We ran r²SCAN on pyrochlore calcium pyrotantalate and found that its band gap's slope at 300 K is -0.66 meV/K, its band gap's zero point shift is -538 meV, its band gap's shift at 300 K is -636 meV, its band gap's change from 0 to 300 K is -98 meV and its mean electronic permittivity is 4.50. When orthorhombic calcium scandate (Pnma, no. 62) is calculated with r²SCAN, the band gap's slope at 300 K is -0.32 meV/K, the band gap's zero point shift is -470 meV, the band gap's shift at 300 K is -506 meV, the band gap's change from 0 to 300 K is -36 meV and the mean electronic permittivity is 4.20.